Computed values

When Pt9Ti2Zr in P-3m1 is calculated with MACE-MPA-0 (machine-learned potential), the volume of the conventional unit cell is 189.2 Å³ and the number of formula units Z is 1.
We ran DFT-r2SCAN on Ni2Ru in C2/m and found that its volume of the conventional unit cell (12 atoms) is 139.3 Å³.
We ran DFT-PBEsol on Ga3P2As in Imm2 and found that its volume of the conventional unit cell is 250.7 Å³ and its number of atoms in the cell is 12.
We ran DFT-HSE06 on SnCd4S5 in Imm2 and found that its volume of the conventional unit cell (Z = 2) is 540.1 Å³.